Simulation summary

| Compound | Symmetry | Theory | Average interband dielectric loss factor ε″ over the 800–2500 nm band |
|---|---|---|---|
| ZrMnAu4 | P4/mmm | DFT-r2SCAN | 26 |
| PdPt6Cu | P4/mmm | DFT-r2SCAN | 73 |
| Sc3Ni2In | P4/mmm | DFT-r2SCAN | 15 |
| La2Ni4CuP3 | P-4m2 | DFT-r2SCAN | 28 |
| AcThTe6 | Amm2 | r2SCAN+rVV10 | 7.9 |
| CaPdZnGe2 | I-4m2 | DFT-r2SCAN | 22 |
| Y3Pt12Zn | P4/mmm | DFT-r2SCAN | 37 |
| ordered Zr2Sn0.5Ge0.5 | P4/mcc | DFT-r2SCAN | 30 |
| Pt6AlSn | P4/mmm | DFT-r2SCAN | 24 |
| Rh2TaSi | I4/mmm | DFT-r2SCAN | 27 |
| AgGeTe2 | Pmn2_1 | r2SCAN+rVV10 | 12 |
| Hf3Pt5 | P4/mmm | DFT-r2SCAN | 20 |